DFT results

compound	symmetry	system	functional	remark	result
AlxGa1−xN (x = 0.5625)/AlxGa1−xN (x = 0.1875) heterojunction grown on AlN(0001)	-	-	HSE06 + SOC	this method failed a lab check: barrier for holes	VBO (Al0.5625Ga0.4375N relative to Al0.1875Ga0.8125N) -0.372 eV
Cd6Zn2Se5Te3	P3m1	-	r2SCAN	-	unit cell dimension a 4.362 angstrom; cell parameter along the c axis 28.70 angstrom; mass density 5.556 g cm⁻³; average nearest-neighbor distance 2.626 angstrom
Gd2Al3Ge4	Cmce	-	r2SCAN	-	local magnetic moment on Gd 7.09 μ_B
Ca2TiO4	I4/mmm	-	r2SCAN	-	ab-plane hole mass 2.2 m0; effective hole mass along the crystallographic c axis 0.88 m0
NaLi2SrCaPN4	P2_1	-	an estimate of Ce³⁺'s light (r2SCAN+U ΔSCF and a learned potential's force constants, scaled to measurement)	-	estimated E_em (Ce³⁺, 5d→4f) 1.58 eV
WVTiC3	P-6	-	PET-OMat-S (machine-learned potential)	-	frequency of the lowest Γ-point optical mode (negative values denote imaginary frequencies) 160.6 cm⁻¹
cubic SrMoO3	Pm-3m	-	r2SCAN	-	volume per atom 12.7 A^3/atom
Sr2AlVO6	Fm-3m	-	HSE06	-	calculated lowest direct bandgap 2.67 eV; calculated band-gap energy (incl. SOC) 2.58 eV
Hg2OCl	C2/c	neutral vacant O site (Va_O), 32-site supercell	r2SCAN	-	mean outward relaxation of the nearest neighbours around the defect -0.075 angstrom; maximum atomic displacement in the host lattice 0.608 angstrom
VMoAl	Cmcm	-	r2SCAN	-	wavelength at the reflectance minimum 520 nm; dip reflectivity R_dip 53 %
ordered Mg0.5Hg0.5Se	Cm	-	r2SCAN	-	RI for light linearly polarised in the direction θ = 31° (from z), φ = 0° (from x) 2.539; RI for light linearly polarised in the direction θ = 59° (from z), φ = 180° (from x) 2.558; refractive index for polarisation parallel to the b-axis 2.642
Ti6GaSn2	P-62m	-	r2SCAN	-	slope of ln(magnetic moment) vs. ln(volume) 7.12; bulk modulus (K) 112 GPa
YScPdPt	Amm2	-	r2SCAN	-	DOS at E_F 0.63 per eV per atom
MgTeO4	P2/c	-	HSE06	-	magnetic moment per atom 0.00 μB/atom
Au6GaGe2	C2/m	-	r2SCAN	-	mean Au Bader volume 21.7 Å^3; mean Ga Bader volume 13.3 Å^3; mean Ge Bader volume 17.0 Å^3
VPd9Ga2	P4/mmm	-	r2SCAN	metallic, and in good metals electrons carry most of the heat	B/G ratio 2.96; longitudinal speed of sound 4.84 km s⁻¹; transverse acoustic velocity 2.34 km s⁻¹; mean acoustic wave velocity 2.63 km s⁻¹; Debye temperature θ_D 320 K; minimum phonon thermal conductivity 0.89 W/m-K